Crystal  Space group  Method  Result
CoGe2  Pnnm  PET-OMat-S (machine-learned potential)  unit cell volume (Z = 2) 92.69 Å³
Rh7V  P-6m2  r2SCAN+rVV10  unit cell volume (Z = 1) 107.7 Å³